Simulation summary

Crystal, Symmetry, Case, Functional, Unrelaxed formation energy E_f [eV]
SrCa2Pd2Pt7, R-3m, "neutral Sr vacancy, Sr-rich", r2SCAN meta-GGA, 4.52